Calculated properties

double perovskite strontium yttrium tantalate / PET-OMat-S (machine-learned potential) / unit cell volume: 287.9 Å³ / number of formula units Z: 2
La4Zn3Ga (R-3m) / r2SCAN / volume of the unit cell (hexagonal axes, Z = 3): 637.0 Å³